orthorhombic PbSn$_{3}$Te$_{3}$Se [Amm2]; MS-PBEl; unit cell volume (16 atoms): 503.5 Å³